Task: estimate the hybrid DFT (HSE06) result for Sc4Co6InGa in P-3m1 (remark: doubtful: it relaxed to a cell whose proportions differ from the given one's by over 8%).
Answer: cell volume 192.3 Å³, number of atoms in the cell 12 and volume per atom 16.03 Å³

Q: What does MACE-MPA-0+D3(BJ) (machine-learned potential) give for magnesium orthosilicate in Fddd?
A: The volume of the conventional unit cell is 588.1 Å³ and the number of atoms in the cell is 56.

Q: What does DFT (PBEsol) give for Ga7AlP8 in P-4m2?
A: The unit cell volume is 322.5 Å³ and the number of formula units Z is 1.

Q: What does DFT (r2SCAN) give for CsLaCdTe3 in Cmcm?
A: The conventional cell volume is 985.0 Å³, the number of formula units Z is 4 and the volume per atom is 41.04 Å³.

Task: estimate the PET-OMat-S (machine-learned potential) result for CaCu5AlGa in Cmcm.
Answer: conventional cell volume 479.5 Å³, number of atoms in the cell 32 and volume per atom 14.98 Å³

Task: estimate the GFN1-xTB (tight binding) result for bismuth monotelluride in Fm-3m.
Answer: cell volume (Z = 4) 244.4 Å³

Q: What does DFT (r2SCAN) give for bismuth oxyselenide in I4/mmm?
A: The volume of the conventional unit cell (10 atoms) is 186.5 Å³.

Q: What does optB88-vdW give for CuPt-ordered InGaSb2 in R3m?
A: The unit cell volume (hexagonal axes) is 404.4 Å³, the number of formula units Z is 3 and the volume per atom is 33.70 Å³.